When the rock-salt NbN(100)/tetragonal AlGaAs2(112) [zincblende (110)] interface is calculated with r2SCAN+rVV10 (remark: this method failed a lab check: work of separation), the work of separation is 1.15 J/m².
We ran G₀W₀@r2SCAN on Li4Be3O5 (lithium beryllium oxide) [Imm2, no. 44] and found that its calculated excess of the least direct gap over the band gap by G0W0, before the exciton is 0.02 eV.
When Ba2LaIrO6 [R-3] is calculated with r2SCAN meta-GGA, the Curie temperature is 221 K, the mean field temperature is 281 K, the Curie Weiss temperature is 281 K and the magnon bandwidth is 99 meV.
When intermetallic Ag2Au7Ga2 [Immm, no. 71] is calculated with r2SCAN meta-GGA, the electrons per atom (filled shells, Ag 4d) is 9.9, the band centre from the Fermi level (filled shells, Ag 4d) is -4.59 eV, the electrons per atom (filled shells, Au 5d) is 9.7, the band centre from the Fermi level (filled shells, Au 5d) is -4.62 eV, the electrons per atom (filled shells, Ga 4s) is 1.4 and the band centre from the Fermi level (filled shells, Ga 4s) is -6.89 eV.